Calculated properties

## hexagonal Hf₆MnAs₂ (space group P6̄2m, No. 189)
r²SCAN results
magnetic moment: 0.00 μB/formula unit

## tetragonal Mn₃RhPt₄ (space group I4/mmm, No. 139)
r²SCAN results
remark: the magnetic order is undecided
magnetic moment: 3.66 μB/formula unit

## monoclinic FeNi (space group C2/m, No. 12)
r²SCAN results
magnetic moment: 3.49 μB/formula unit

## tetragonal Cs₂SnBr₂Cl₂ (space group I4/mmm, No. 139)
r2SCAN+rVV10 results
magnetic moment: 0.00 μB/formula unit

## KBa2GdO4 (space group P-421c)
r2SCAN+rVV10 results
remark: the magnetic order is undecided
magnetic moment: 7.00 μB/formula unit

## Ta3MoS6 (space group P6322)
r2SCAN+D4 results
magnetic moment: 0.00 μB/formula unit

## L12 Fe₃Ge
r²SCAN results
magnetic moment: 7.79 μB/formula unit

## tetragonal Co₂Ni₂GeSi (space group P4mm, No. 99)
HSE06 results
remark: another spin order may be lower
magnetic moment: 3.34 μB/formula unit